{"formula": "rock-salt NaCl", "sg": "Fm-3m", "xc": "GGA-PBEsol", "unit cell volume (Z = 4) [Å³]": 175.2}
{"formula": "MnCr2O5", "sg": "Cc, No. 9", "xc": "r2SCAN+U", "volume of the conventional unit cell (Z = 4) [Å³]": 313.3}
{"formula": "B1 lithium bromide", "xc": "r²SCAN", "cell volume [Å³]": 165.8, "number of formula units Z": 4}
{"formula": "RbAg5Te3", "sg": "P4/mmm", "xc": "r2SCAN+rVV10", "unit cell volume [Å³]": 230.6, "number of atoms in the cell": 9}
{"formula": "C10H15N3O8", "sg": "P1, No. 1", "xc": "r2SCAN+rVV10", "volume of the unit cell (36 atoms) [Å³]": 297.7, "volume per atom [Å³]": 8.270}
{"formula": "In2PAs", "sg": "F-43m, No. 216", "xc": "GFN1-xTB (tight binding)", "volume of the unit cell [Å³]": 1743, "number of formula units Z": 16, "volume per atom [Å³]": 27.23}
{"formula": "Li3CoMnAlMo2O8", "sg": "C222, No. 21", "xc": "r2SCAN+U", "volume of the conventional unit cell (Z = 2) [Å³]": 308.8}
{"formula": "Zr8Si", "sg": "I4/mmm, No. 139", "xc": "GGA-PBEsol", "cell volume V [Å³]": 376.2, "number of atoms in the cell": 18}
{"formula": "calcium titanium trioxide (CaTiO3)", "sg": "P4mm, No. 99", "xc": "GGA-PBE", "unit-cell volume [Å³]": 63.73, "number of formula units Z": 1, "volume per atom [Å³]": 12.75}
{"formula": "Pb5S3Se2", "sg": "R-3m", "xc": "MACE-MPA-0 (machine-learned potential)", "conventional cell volume (hexagonal axes) [Å³]": 852.9, "number of atoms in the cell": 30}
{"formula": "CdHgSTe", "sg": "R3m", "xc": "SevenNet-0 (machine-learned potential)", "volume of the unit cell (hexagonal axes) [Å³]": 379.8, "number of formula units Z": 3}
{"formula": "γ-elemental nitrogen", "xc": "rVV10", "remark": "doubtful: two programs disagree under rVV10", "conventional cell volume (4 atoms) [Å³]": 78.96, "volume per atom [Å³]": 19.74}
{"formula": "CuPS3", "sg": "C2/m, No. 12", "xc": "BEEF-vdW", "unit cell volume [Å³]": 450.8, "number of formula units Z": 4}
{"formula": "Nb2WMo", "sg": "Fm-3m", "xc": "r²SCAN", "volume of the unit cell [Å³]": 267.9, "number of atoms in the cell": 16}
{"formula": "CsMnOSe", "sg": "P4/nmm, No. 129", "xc": "GGA-PBEsol", "remark": "not the ground state", "conventional cell volume [Å³]": 191.8, "number of atoms in the cell": 8}
{"formula": "TaNb3Te8", "sg": "P-6m2", "xc": "r2SCAN+rVV10", "conventional cell volume (12 atoms) [Å³]": 330.0}
{"formula": "tetragonal hafnium(IV) oxide", "xc": "MACE-MPA-0+D3(BJ) (machine-learned potential)", "unit cell volume [Å³]": 66.14, "number of atoms in the cell": 6}
{"formula": "Pb2SnS3", "sg": "I4/mmm", "xc": "GGA-PBEsol", "unit cell volume (Z = 2) [Å³]": 300.1, "volume per atom [Å³]": 25.00}
{"formula": "Pd3Zn", "sg": "R-3m, No. 166", "xc": "PET-OMat-S (machine-learned potential)", "unit cell volume (hexagonal axes, 12 atoms) [Å³]": 180.1}
{"formula": "Ta4Nb2Mo", "sg": "Cmmm, No. 65", "xc": "OFR2", "cell volume (14 atoms) [Å³]": 249.7, "volume per atom [Å³]": 17.84}
{"formula": "Ga5N3P2", "sg": "R3m", "xc": "GGA-PBEsol", "volume of the unit cell (hexagonal axes, 30 atoms) [Å³]": 437.3, "volume per atom [Å³]": 14.58}
{"formula": "Pb4HgS3Se2", "sg": "R3m, No. 160", "xc": "HSE", "unit cell volume (hexagonal axes) [Å³]": 798.8, "number of atoms in the cell": 30}
{"formula": "Co2Sb2O5", "sg": "C2/m", "xc": "r2SCAN+U+rVV10", "volume of the conventional unit cell [Å³]": 1035, "number of atoms in the cell": 72, "volume per atom [Å³]": 14.37}
{"formula": "Hg7Cd24PtTe32", "sg": "Cmm2, No. 35", "xc": "r2SCAN+rVV10", "conventional cell volume [Å³]": 4397, "number of atoms in the cell": 128}
{"formula": "Fe5PtPd3Ni", "sg": "P4mm, No. 99", "xc": "GGA-PBEsol", "unit cell volume [Å³]": 127.9, "number of formula units Z": 1}
{"formula": "L12 TaRh3", "xc": "MS1", "unit-cell volume [Å³]": 57.15, "number of atoms in the cell": 4}
{"formula": "Hg3SnSe2F6", "sg": "P-3m1", "xc": "r2SCAN+rVV10", "volume of the unit cell [Å³]": 237.2, "number of formula units Z": 1, "volume per atom [Å³]": 19.77}
{"formula": "Co3NbO8", "sg": "Cc, No. 9", "xc": "r2SCAN+U", "unit cell volume [Å³]": 499.2, "number of formula units Z": 4}
{"formula": "Zr3Nb2Cr3N8", "sg": "Pm", "xc": "GGA-PBEsol", "cell volume V [Å³]": 163.5, "number of formula units Z": 1}
{"formula": "In3As2Sb", "sg": "I-4m2", "xc": "LDA", "conventional cell volume (Z = 2) [Å³]": 349.4, "volume per atom [Å³]": 29.11}
{"formula": "Ni3Bi2S2", "sg": "C2/m, No. 12", "xc": "GGA-PBE", "cell volume V (28 atoms) [Å³]": 524.1}
{"formula": "WSn2", "sg": "Fddd", "xc": "SG4", "volume of the conventional unit cell [Å³]": 981.6, "number of formula units Z": 16}